Calculated properties

VMo2CoP4 (P-3m1, #164) was studied in r²SCAN, where its total magnetic moment per atom equals 0.0 μB/atom. Within PET-OMat-S (machine-learned potential), Lu3FeSb (Pm-3m, #221) (remark: without LO-TO splitting) is found to have a highest Γ-point phonon frequency of 172 cm^-1. The (110) surface of Fe5Pt2PdNi2 (P4/mmm) (7.4 Å film) was studied in PET-OMat-S (machine-learned potential), where its surface energy γ equals 2.1 J m⁻². Sr2CaLaSe4 (P2/m) was studied in r2SCAN+rVV10, where its fraction of daylight transmitted by a 10-nm-thick film equals 93 %, its hyperbolic spectral bandwidth Δ(ħω) equals 0.00 eV and its average interband ε₂ between 800 and 2500 nm equals 0.70. NbW2Mo3 (Cmmm, #65) was studied in r²SCAN, where its Drude plasma frequency equals 6.83 eV, its rms electron group velocity at E_F equals 8.08 ×10⁵ m/s, its product of resistivity and mean free path equals 9.24 ×10⁻¹⁶ Ω m², its minimum plasma frequency equals 6.59 eV, its highest plasma frequency ω_p in any direction equals 7.03 eV and its ρ_0λ along the best axis equals 8.59 ×10⁻¹⁶ Ω m². BaAu2SnS4 (Pban, #50) was studied in r²SCAN, where its D_calc equals 5.90 g/cm3, its decomposition energy (negative if stable) equals 33 meV/atom and its cohesive energy (E_coh) equals 3.86 eV per atom. As measured, BaAu2SnS4 (C2221) has a density of 6.418 g/cm³ (X-ray density). Ti6CuP2 (P-62m) was studied in PBEsol, where its average DOS within approximately ±0.2 eV of the Fermi level equals 0.828 states/eV per atom, its polycrystalline shear modulus in the Voigt-Reuss-Hill approximation equals 91.41 GPa, its isotropic Young's modulus in the Voigt–Reuss–Hill (VRH) scheme equals 230.1 GPa, its C11 equals 287.9 GPa, its C12 equals 105.8 GPa and its C13 equals 105.6 GPa. Within r2SCAN+rVV10, Y8MgS4 (I4/m, #87) is found to have a Drude plasma frequency of 2.00 eV, an rms electron group velocity at E_F of 2.54 ×10⁵ m/s, a product of resistivity and mean free path of 33.1 ×10⁻¹⁶ Ω m², a minimum plasma frequency of 1.95 eV, a highest plasma frequency ω_p in any direction of 2.10 eV and a ρ_0λ along the best axis of 32.5 ×10⁻¹⁶ Ω m². WS2 on HfNI was studied in HSE06 with r2SCAN's spin-orbit shift, where its theoretical band gap E_g of HfNI equals 1.37 eV and its theoretical band gap E_g of WS2 equals 2.04 eV. Within r2SCAN with spin–orbit coupling, YMo2Fe2 (I4/mmm, #139) is found to have a magnetocrystalline anisotropy constant of -0.25 MJ/m³ and a magnetic anisotropy ΔE of -0.066 meV per magnetic atom. Within r²SCAN, RuZnGe4 (I4/mcm, #140) is found to have a magnitude of e²qQ/h at the Ge site of 22.9 MHz and a highest nuclear quadrupole resonance frequency of germanium of 3.68 MHz. Within HSE06, Sn3P4 (P-43m, #215) is found to have an effective mass of electrons of 0.33 m_e. Eu4N2BrCl (P-6m2, #187) was studied in r²SCAN, where its total magnetic moment per atom equals 3.5 μB/atom. Within r²SCAN, Cu6InAl6 (Immm, #71) is found to have a density of states at the Fermi level of 0.35 per eV per atom. SrAuSn3 (I4mm, #107) was studied in r²SCAN (remark: metallic, and in good metals electrons carry most of the heat), where its electronic thermal conductivity κ_e at 300 K estimated using the Wiedemann-Franz law equals 22 W m⁻¹ K⁻¹, its Pugh's ratio B/G equals 5.42, its longitudinal sound velocity equals 3.06 km s⁻¹, its transverse sound velocity equals 1.18 km s⁻¹, its average sound velocity equals 1.33 km s⁻¹, its characteristic Debye temperature Θ equals 131 K and its glass limit of κ_lat equals 0.33 W m⁻¹ K⁻¹. Within spin-polarised G₀W₀@r2SCAN (with r2SCAN+U's spin-orbit coupling added), Cu3SiO4 (I-42m, #121) is found to have a CBM exchange splitting Δ_ex (G₀W₀/r²SCAN + SOC) of 0.00 eV and an onset of unoccupied d states measured from the conduction band bottom (G0W0+SOC, r2SCAN starting point) of 0.00 eV. Within r²SCAN, V3Rh (Immm, #71) is found to have an average Bader charge of V of 0.51 e and an average Bader charge of Rh of -1.53 e. Al2Tl2SSe3 (P3m1, #156) (under biaxial strain of -1% in the (0001) plane) was studied in r²SCAN, where its average volume per atom equals 23 Å^3/atom. TbTmCF2 (P3m1, #156) was studied in r2SCAN shifted to the HSE06 gap, where its refractive index for 589 nm light polarised normal to the c axis equals 3.39 and its n_c(589 nm) equals 2.50. chromium silicon telluride (R-3, #148) was studied in r2SCAN+rVV10, where its E_exf equals 17.8 meV/Å^2. The (100) surface of Sc2ZrIn (I4/mmm) (6.6 Å film) was studied in BEEF-vdW, where its average DOS within approximately ±0.2 eV of the Fermi level equals 1.881 states/eV per atom. Within r²SCAN, CuAuZn4 (C2/m, #12) is found to have an unscreened free-carrier plasma energy ħω_p of 8.30 eV, a smallest principal Drude plasma energy ħω_p of 7.82 eV, a lowest plasmon excitation energy of 11.62 eV, a localised surface plasmon Q factor (−ε_1/ε_2) for 633 nm light of 2.0, a solar absorptance of an opaque sample of 18 % and a fraction of daylight transmitted by a 10-nm-thick film of 30 %. CuHg2AlS4 (I-4, #82) was studied in r²SCAN, where its elastic stiffness constant C11 equals 92.6 GPa, its elastic stiffness constant C12 equals 62.8 GPa, its elastic stiffness constant C13 equals 61.0 GPa, its elastic stiffness constant C33 equals 85.8 GPa, its elastic stiffness constant C44 equals 33.5 GPa and its elastic stiffness constant C66 equals 33.9 GPa. Within r2SCAN+rVV10 with HSE06 band edges, the P_{Si} defect in Ag2ZnSiTe4 (I-4, #82) (at the defect's most favorable μ limit) is found to have a formation energy (E_F = E_g/2) of 1.36 eV. the Y3PtAl3Ge2(0001) surface (P-62m, #189) (Al3Ge2 termination above Y3Pt) was studied in r²SCAN, where its WF equals 4.8 eV. Rb3YBi2S6 (C2/m) was studied in r2SCAN+rVV10, where its m_e* (DOS) equals 0.94 m_e, its N_c at 300 K equals 2.3e+19 cm⁻³, its gap to the next-higher conduction band equals 1.00 eV, its hole eff. mass equals 1.2 m_e, its hole DOS effective mass equals 4.6 m_e and its valence band effective density of states N_v at 300 K equals 2.5e+20 cm⁻³. Within r2SCAN+rVV10, TlCuTcBr6 (P312, #149) is found to have an average volume per atom of 30 Å^3/atom. Within r2SCAN+rVV10, KHf3N4 (R-3m, #166) is found to have a G of 108 GPa and an elastic modulus of 266 GPa. Within SOGGA11, SrRu2O6 (P-31m, #162) is found to have an average volume per atom of 15 Å^3/atom. AuZn2 (Cmcm, #63) was studied in r²SCAN, where its electronic density of states N(E_F) with SO coupling equals 0.23 per eV per atom. CsCu4Cl7 (Pmn21, #31) was studied in r2SCAN+U+rVV10, where its electron occupation of the 5p subshell per cesium atom equals 6.0, its Cs 5p-band center vs. E_F (occupied states) equals -7.14 eV, its electron occupation of the 3d subshell per copper atom equals 9.6, its Cu 3d-band center vs. E_F (occupied states) equals -2.69 eV, its electron occupation of the 3p subshell per chlorine atom equals 5.6 and its Cl 3p-band center vs. E_F (occupied states) equals -3.14 eV. Within PBEsol+SOC, Tl2MnSiTe4 (I-42m, #121) is found to have a total magnetic moment per atom of 0.0 μB/atom.